Calculated properties

Compound  Space group  System  Theory  Remark  Result
Bi3NbO7  C222_1, no. 20  electrons as charge carriers  r²SCAN + SOC  -  Seebeck coefficient at 900 K (doping 1e+18 per cm³) -725 μV/K; Seebeck coefficient at 900 K (doping 1e+19 per cm³) -527 μV/K; Seebeck coefficient at 900 K (doping 1e+20 per cm³) -333 μV/K; Seebeck coefficient at 900 K (doping 1e+21 per cm³) -157 μV/K
Al(OH)2Br·2H2O  C2/c  holes  HSE06 + SOC  The holes are so heavy that they may hop rather than move in bands, which the calculation assumes  Seebeck coefficient at 900 K (doping 1e+18 per cm³) 862 μV/K; Seebeck coefficient at 900 K (doping 1e+19 per cm³) 663 μV/K; Seebeck coefficient at 900 K (doping 1e+20 per cm³) 465 μV/K; Seebeck coefficient at 900 K (doping 1e+21 per cm³) 267 μV/K
Ga2Se5  C2/m, no. 12  hole transport  r²SCAN + SOC  -  Seebeck coefficient at 900 K (doping 1e+18 per cm³) 710 μV/K; Seebeck coefficient at 900 K (doping 1e+19 per cm³) 514 μV/K; Seebeck coefficient at 900 K (doping 1e+20 per cm³) 318 μV/K; Seebeck coefficient at 900 K (doping 1e+21 per cm³) 140 μV/K
sodium hexafluoroarsenate  Fm-3m, no. 225  hole transport  r²SCAN + SOC  The holes are so heavy that they may hop rather than move in bands, which the calculation assumes  Seebeck coefficient at 900 K (doping 1e+18 per cm³) 912 μV/K; Seebeck coefficient at 900 K (doping 1e+19 per cm³) 713 μV/K; Seebeck coefficient at 900 K (doping 1e+20 per cm³) 515 μV/K; Seebeck coefficient at 900 K (doping 1e+21 per cm³) 316 μV/K
Cs2UO4  I4/mmm  holes  HSE06 + SOC  -  Seebeck coefficient at 900 K (doping 1e+18 per cm³) 732 μV/K; Seebeck coefficient at 900 K (doping 1e+19 per cm³) 534 μV/K; Seebeck coefficient at 900 K (doping 1e+20 per cm³) 339 μV/K; Seebeck coefficient at 900 K (doping 1e+21 per cm³) 159 μV/K
Nb2Co2GaSb  I-42d  electrons  r²SCAN + SOC  The undoped crystal's own electrons and holes change the coefficient by 10 μV/K or more up to 10¹⁹ per cm³ at 900 K, and the second set's often at heavier doping and lower temperature too. Those values hang on the gap, and on giving electrons and holes the same relaxation time. HSE06 gives these bands a gap of 1.22 eV  Seebeck coefficient at 900 K (doping 1e+18 per cm³) -400 μV/K; Seebeck coefficient at 900 K (doping 1e+19 per cm³) -568 μV/K; Seebeck coefficient at 900 K (doping 1e+20 per cm³) -382 μV/K; Seebeck coefficient at 900 K (doping 1e+21 per cm³) -200 μV/K
barium zirconate  I4/mcm, no. 140  electrons as charge carriers  HSE06 + SOC  -  Seebeck coefficient at 900 K (doping 1e+18 per cm³) -688 μV/K; Seebeck coefficient at 900 K (doping 1e+19 per cm³) -490 μV/K; Seebeck coefficient at 900 K (doping 1e+20 per cm³) -296 μV/K; Seebeck coefficient at 900 K (doping 1e+21 per cm³) -128 μV/K
Ag2Ba2O2Se2Zn  Cmce, no. 64  hole transport  HSE06 + SOC  -  Seebeck coefficient at 900 K (doping 1e+18 per cm³) 661 μV/K; Seebeck coefficient at 900 K (doping 1e+19 per cm³) 463 μV/K; Seebeck coefficient at 900 K (doping 1e+20 per cm³) 272 μV/K; Seebeck coefficient at 900 K (doping 1e+21 per cm³) 114 μV/K
CuDyOSe  P4/nmm, no. 129  hole transport  r²SCAN + SOC  -  Seebeck coefficient at 900 K (doping 1e+18 per cm³) 730 μV/K; Seebeck coefficient at 900 K (doping 1e+19 per cm³) 532 μV/K; Seebeck coefficient at 900 K (doping 1e+20 per cm³) 337 μV/K; Seebeck coefficient at 900 K (doping 1e+21 per cm³) 158 μV/K
SnSrZn  P6_3/mmc, no. 194  hole transport  HSE06 + SOC  -  Seebeck coefficient at 900 K (doping 1e+18 per cm³) -19 μV/K; Seebeck coefficient at 900 K (doping 1e+19 per cm³) -17 μV/K; Seebeck coefficient at 900 K (doping 1e+20 per cm³) 11 μV/K
Ca3H2Pb  Cmcm, no. 63  electrons as charge carriers  r²SCAN + SOC  The undoped crystal's own electrons and holes change the coefficient by 10 μV/K or more up to 10¹⁸ per cm³ at 300 K, up to 10¹⁹ at 600 K and up to 10¹⁹ at 900 K, and the second set's often at heavier doping and lower temperature too. Those values hang on the gap, and on giving electrons and holes the same relaxation time. r2SCAN usually makes a gap too narrow. HSE06 gives these bands a gap of 0.26 eV  Seebeck coefficient at 900 K (doping 1e+18 per cm³) -106 μV/K; Seebeck coefficient at 900 K (doping 1e+19 per cm³) -129 μV/K; Seebeck coefficient at 900 K (doping 1e+20 per cm³) -134 μV/K
zeolite Li-ABW (LiAlSiO4·H2O)  -  hole transport  HSE06 + SOC  The holes are so heavy that they may hop rather than move in bands, which the calculation assumes  Seebeck coefficient at 900 K (doping 1e+18 per cm³) 850 μV/K; Seebeck coefficient at 900 K (doping 1e+19 per cm³) 652 μV/K; Seebeck coefficient at 900 K (doping 1e+20 per cm³) 454 μV/K; Seebeck coefficient at 900 K (doping 1e+21 per cm³) 256 μV/K
beta-silver gallium oxide  -  hole transport  r²SCAN + SOC  The undoped crystal's own electrons and holes change the coefficient by 10 μV/K or more up to 10¹⁹ per cm³ at 600 K and up to 10²⁰ at 900 K, and the second set's often at heavier doping and lower temperature too. Those values, of which some even have their sign reversed, hang on the gap, and on giving electrons and holes the same relaxation time. r2SCAN usually makes a gap too narrow. HSE06 gives these bands a gap of 1.78 eV; The holes are so heavy that they may hop rather than move in bands, which the calculation assumes  Seebeck coefficient at 900 K (doping 1e+18 per cm³) -308 μV/K; Seebeck coefficient at 900 K (doping 1e+19 per cm³) -289 μV/K; Seebeck coefficient at 900 K (doping 1e+20 per cm³) 357 μV/K; Seebeck coefficient at 900 K (doping 1e+21 per cm³) 285 μV/K
AuGeP  C2, no. 5  electrons as charge carriers  r²SCAN + SOC  The undoped crystal's own electrons and holes change the coefficient by 10 μV/K or more up to 10¹⁸ per cm³ at 600 K and up to 10¹⁹ at 900 K, and the second set's often at heavier doping and lower temperature too. Those values, of which some even have their sign reversed, hang on the gap, and on giving electrons and holes the same relaxation time. r2SCAN usually makes a gap too narrow. HSE06 gives these bands a gap of 0.57 eV  Seebeck coefficient at 900 K (doping 1e+18 per cm³) 23 μV/K; Seebeck coefficient at 900 K (doping 1e+19 per cm³) -177 μV/K; Seebeck coefficient at 900 K (doping 1e+20 per cm³) -248 μV/K; Seebeck coefficient at 900 K (doping 1e+21 per cm³) -127 μV/K
O6PSrV  P2_1/c, no. 14  electrons as charge carriers  r²SCAN + SOC  The electrons are so heavy that they may hop rather than move in bands, which the calculation assumes  Seebeck coefficient at 900 K (doping 1e+18 per cm³) -804 μV/K; Seebeck coefficient at 900 K (doping 1e+19 per cm³) -606 μV/K; Seebeck coefficient at 900 K (doping 1e+20 per cm³) -407 μV/K; Seebeck coefficient at 900 K (doping 1e+21 per cm³) -206 μV/K
CuAuAl2O4  P-6m2  electrons  r²SCAN + SOC  The undoped crystal's own electrons and holes change the coefficient by 10 μV/K or more up to 10¹⁸ per cm³ at 900 K, and the second set's often at heavier doping and lower temperature too. Those values hang on the gap, and on giving electrons and holes the same relaxation time. r2SCAN usually makes a gap too narrow. HSE06 gives these bands a gap of 2.11 eV  Seebeck coefficient at 900 K (doping 1e+18 per cm³) -619 μV/K; Seebeck coefficient at 900 K (doping 1e+19 per cm³) -432 μV/K; Seebeck coefficient at 900 K (doping 1e+20 per cm³) -239 μV/K; Seebeck coefficient at 900 K (doping 1e+21 per cm³) -78 μV/K
Ag6S8TaV  P-4m2, no. 115  electrons as charge carriers  r²SCAN + SOC  The undoped crystal's own electrons and holes change the coefficient by 10 μV/K or more up to 10¹⁸ per cm³ at 600 K and up to 10¹⁹ at 900 K, and the second set's often at heavier doping and lower temperature too. Those values, of which some even have their sign reversed, hang on the gap, and on giving electrons and holes the same relaxation time. r2SCAN usually makes a gap too narrow. HSE06 gives these bands a gap of 1.84 eV; The electrons are so heavy that they may hop rather than move in bands, which the calculation assumes  Seebeck coefficient at 900 K (doping 1e+18 per cm³) 469 μV/K; Seebeck coefficient at 900 K (doping 1e+19 per cm³) -331 μV/K; Seebeck coefficient at 900 K (doping 1e+20 per cm³) -366 μV/K; Seebeck coefficient at 900 K (doping 1e+21 per cm³) -164 μV/K
InMo3Se3  P6_3/m, no. 176  electrons as charge carriers  HSE06 + SOC  -  Seebeck coefficient at 900 K (doping 1e+18 per cm³) -1 μV/K; Seebeck coefficient at 900 K (doping 1e+19 per cm³) -1 μV/K; Seebeck coefficient at 900 K (doping 1e+20 per cm³) -1 μV/K; Seebeck coefficient at 900 K (doping 1e+21 per cm³) -25 μV/K
Al2Cs2O9P2  P-1, no. 2  hole transport  r²SCAN + SOC  The holes are so heavy that they may hop rather than move in bands, which the calculation assumes  Seebeck coefficient at 900 K (doping 1e+18 per cm³) 848 μV/K; Seebeck coefficient at 900 K (doping 1e+19 per cm³) 650 μV/K; Seebeck coefficient at 900 K (doping 1e+20 per cm³) 452 μV/K; Seebeck coefficient at 900 K (doping 1e+21 per cm³) 253 μV/K
scandium metaphosphate  Cc, no. 9  electrons as charge carriers  HSE06 + SOC  The electrons are so heavy that they may hop rather than move in bands, which the calculation assumes  Seebeck coefficient at 900 K (doping 1e+18 per cm³) -813 μV/K; Seebeck coefficient at 900 K (doping 1e+19 per cm³) -614 μV/K; Seebeck coefficient at 900 K (doping 1e+20 per cm³) -416 μV/K; Seebeck coefficient at 900 K (doping 1e+21 per cm³) -218 μV/K
B3H12Li2Rb  P6_222, no. 180  electrons as charge carriers  r²SCAN + SOC  -  Seebeck coefficient at 900 K (doping 1e+18 per cm³) -556 μV/K; Seebeck coefficient at 900 K (doping 1e+19 per cm³) -359 μV/K; Seebeck coefficient at 900 K (doping 1e+20 per cm³) -175 μV/K; Seebeck coefficient at 900 K (doping 1e+21 per cm³) -60 μV/K
Na2O7Si2Zn2  Ama2, no. 40  hole transport  r²SCAN + SOC  -  Seebeck coefficient at 900 K (doping 1e+18 per cm³) 833 μV/K; Seebeck coefficient at 900 K (doping 1e+19 per cm³) 634 μV/K; Seebeck coefficient at 900 K (doping 1e+20 per cm³) 436 μV/K; Seebeck coefficient at 900 K (doping 1e+21 per cm³) 237 μV/K
Al6C3N2  R-3m, no. 166  hole transport  r²SCAN + SOC  The undoped crystal's own electrons and holes change the coefficient by 10 μV/K or more up to 10²⁰ per cm³ at 300 K, up to 10²¹ at 600 K and up to 10²¹ at 900 K, and the second set's often at heavier doping and lower temperature too. Those values, of which some even have their sign reversed, hang on the gap, and on giving electrons and holes the same relaxation time. r2SCAN can close a real gap. HSE06 gives these bands a gap of 0.40 eV  Seebeck coefficient at 900 K (doping 1e+18 per cm³) -74 μV/K; Seebeck coefficient at 900 K (doping 1e+19 per cm³) -73 μV/K; Seebeck coefficient at 900 K (doping 1e+20 per cm³) -60 μV/K; Seebeck coefficient at 900 K (doping 1e+21 per cm³) 73 μV/K
magnesium metaborate  C2/c, no. 15  electrons as charge carriers  HSE06 + SOC  -  Seebeck coefficient at 900 K (doping 1e+18 per cm³) -572 μV/K; Seebeck coefficient at 900 K (doping 1e+19 per cm³) -375 μV/K; Seebeck coefficient at 900 K (doping 1e+20 per cm³) -189 μV/K; Seebeck coefficient at 900 K (doping 1e+21 per cm³) -65 μV/K
Cs3PtH5  P4/mbm  electrons  r²SCAN + SOC  -  Seebeck coefficient at 900 K (doping 1e+18 per cm³) -681 μV/K; Seebeck coefficient at 900 K (doping 1e+19 per cm³) -483 μV/K; Seebeck coefficient at 900 K (doping 1e+20 per cm³) -287 μV/K; Seebeck coefficient at 900 K (doping 1e+21 per cm³) -107 μV/K
Nb2O11P2Sr  R-3m, no. 166  hole transport  HSE06 + SOC  -  Seebeck coefficient at 900 K (doping 1e+18 per cm³) 820 μV/K; Seebeck coefficient at 900 K (doping 1e+19 per cm³) 622 μV/K; Seebeck coefficient at 900 K (doping 1e+20 per cm³) 424 μV/K; Seebeck coefficient at 900 K (doping 1e+21 per cm³) 224 μV/K
AsPRu  Pmn2_1, no. 31  electrons as charge carriers  r²SCAN + SOC  The undoped crystal's own electrons and holes change the coefficient by 10 μV/K or more up to 10¹⁹ per cm³ at 600 K and up to 10²⁰ at 900 K, and the second set's often at heavier doping and lower temperature too. Those values hang on the gap, and on giving electrons and holes the same relaxation time. r2SCAN usually makes a gap too narrow. HSE06 gives these bands a gap of 0.95 eV  Seebeck coefficient at 900 K (doping 1e+18 per cm³) -28 μV/K; Seebeck coefficient at 900 K (doping 1e+19 per cm³) -162 μV/K; Seebeck coefficient at 900 K (doping 1e+20 per cm³) -278 μV/K; Seebeck coefficient at 900 K (doping 1e+21 per cm³) -131 μV/K
BiSiTe3  R-3, no. 148  hole transport  HSE06 + SOC  -  Seebeck coefficient at 900 K (doping 1e+18 per cm³) -13 μV/K; Seebeck coefficient at 900 K (doping 1e+19 per cm³) 311 μV/K; Seebeck coefficient at 900 K (doping 1e+20 per cm³) 212 μV/K; Seebeck coefficient at 900 K (doping 1e+21 per cm³) 68 μV/K
Bi6GeTe10  R-3m, no. 166  hole transport  r²SCAN + SOC  The undoped crystal's own electrons and holes change the coefficient by 10 μV/K or more up to 10¹⁹ per cm³ at 300 K, up to 10²⁰ at 600 K and up to 10²⁰ at 900 K, and the second set's often at heavier doping and lower temperature too. Those values, of which some even have their sign reversed, hang on the gap, and on giving electrons and holes the same relaxation time. r2SCAN usually makes a gap too narrow. HSE06 gives these bands a gap of 0.02 eV  Seebeck coefficient at 900 K (doping 1e+18 per cm³) -18 μV/K; Seebeck coefficient at 900 K (doping 1e+20 per cm³) 117 μV/K
pyrite-type PtP2  Pa-3  electrons  HSE06 + SOC  -  Seebeck coefficient at 900 K (doping 1e+18 per cm³) -778 μV/K; Seebeck coefficient at 900 K (doping 1e+19 per cm³) -580 μV/K; Seebeck coefficient at 900 K (doping 1e+20 per cm³) -386 μV/K; Seebeck coefficient at 900 K (doping 1e+21 per cm³) -212 μV/K
BeCdSe2  Cm, no. 8  hole transport  r²SCAN + SOC  -  Seebeck coefficient at 900 K (doping 1e+18 per cm³) 645 μV/K; Seebeck coefficient at 900 K (doping 1e+19 per cm³) 447 μV/K; Seebeck coefficient at 900 K (doping 1e+20 per cm³) 257 μV/K; Seebeck coefficient at 900 K (doping 1e+21 per cm³) 103 μV/K
Ca4Se5Sr  C2/m, no. 12  hole transport  HSE06 + SOC  -  Seebeck coefficient at 900 K (doping 1e+18 per cm³) 632 μV/K; Seebeck coefficient at 900 K (doping 1e+19 per cm³) 434 μV/K; Seebeck coefficient at 900 K (doping 1e+20 per cm³) 243 μV/K; Seebeck coefficient at 900 K (doping 1e+21 per cm³) 93 μV/K